DFT results

According to PBEsol, KNa2P (Pmmn) has a cell volume V (8 atoms) of 220.4 Å³.
According to rigid-ion Morse (force field), BaCaSnO4 (Cmc2_1, orthorhombic) has a cell volume V of 422.6 Å³, a number of atoms in the cell of 28 and a volume per atom of 15.09 Å³.
At the r2SCAN level, F$_{6}$Fr$_{2}$Zn (Fm$\bar{3}$m) shows a cell volume V (Z = 4) of 770.4 Å³.
At the PET-OMat-S (machine-learned potential) level, BaCaZr2O6 (P4/mmm, tetragonal) shows a cell volume V of 146.7 Å³ and a number of formula units Z of 1.